| formula | space group | functional | 193 nm k value of the film | film refractive index at 193 nm |
|---|---|---|---|---|
| monoclinic antimonyl chloride | P21/c, monoclinic | r2SCAN+rVV10 with the gap of HSE06, with independent particles | 1.52 | 2.34 |
| tetragonal NiNbSbO6 | P42nm, tetragonal | r2SCAN+U with the gap of HSE06, with independent particles | 1.30 | 2.11 |